Compound  Symmetry  Theory  Reflectance at 450 nm [%]  Reflectance at 550 nm [%]  Reflectance at 633 nm [%]  Reflectance at 650 nm [%]
monoclinic Sc6SbSe2S3  C2/m  DFT (r2SCAN)  27  33  43  44
orthorhombic Sc4NS3  Cmmm  DFT (r2SCAN)  16  31  52  55
SrPdPtIn2  P4/nmm  DFT (r2SCAN)  47  65  66  66
tetragonal AgPt3Ti8  P4/mmm  DFT (r2SCAN)  57  62  62  61